Simulation summary

We ran N12-SX on Ni₂As (P4/nmm, No. 129) and found that its calculated bandgap is 0.0 eV.
We ran r2SCAN+rVV10 on LuAgP₂S₆ (P3̄1c, No. 163) and found that its formation energy from the elements is -0.8 eV per atom.
When MgMn2S4 (Imma) is calculated with r2SCAN shifted to the HSE06 gap, the refractive index at 589 nm for light polarized along a is 4.31, the RI at 589 nm (along b) is 3.24 and the refractive index at 589 nm for light polarized along c is 3.31.
We ran r2SCAN+rVV10 on the (001) facet of HgSnGeAs₂ (Imma, No. 74) and found that its surface formation energy is 0.3 J m⁻².
We ran DFT-r2SCAN on K₃SeO₄F (I4/mcm, No. 140) (+0.75% [100]/[001] shear strain) and found that its nearest-neighbor distance averaged over all atoms is 2.121 Å, its shortest Se–neighbor distance in the first coordination shell is 1.654 Å and its largest Se–ligand distance in the first coordination shell is 1.655 Å.
We ran r2SCAN+rVV10 on NaLiCaCl₄ (Imma, No. 74) and found that its hole mass along the a-axis is 0.88 m₀ and its effective hole mass along the crystallographic c axis is 7.5 m₀.
We ran DFT-r2SCAN on ScNi2Pt (P4/mmm) and found that its first-neighbor distance r(Ni–Pt) is 2.68 Å and its first-neighbor distance r(Sc–Ni) is 2.68 Å.
We ran r2SCAN+rVV10 on the CuAu-I-type MnPt(001)/B1 MgO(100) interface and found that its shortest nearest-neighbor distance across the interface is 2.23 Å and its interface dipole potential step ΔV is 3.08 eV.
When Ag₃PdF₆ (P2₁/c, No. 14) is calculated with r2SCAN shifted to the HSE06 gap, the zero-frequency electronic refractive index is 2.14, the electronic part of the relative permittivity (ε_el) is 4.59, the real refractive index (589 nm) is 2.87, the double refraction at long wavelengths is 0.141, the Δn(589 nm) is 0.491 and the direct-transition absorption onset at α = 1 × 10⁴ cm⁻¹ is 1.84 eV.
When KCuHfS3 (Cmcm) (at 300 K) is calculated with DFT-r2SCAN, the frequency at 50% cumulative lattice thermal conductivity for 100 nm grains is 62 cm^-1 and the frequency at 90% cumulative lattice thermal conductivity for 100 nm grains is 133 cm^-1.
We ran DFT-r2SCAN on FePdPtAg (P4mm) and found that its d ln M/d ln V is 0.15 and its K is 161 GPa.
We ran DFT-r2SCAN on NbVMo6 (Amm2) and found that its bulk elastic modulus is 252 GPa.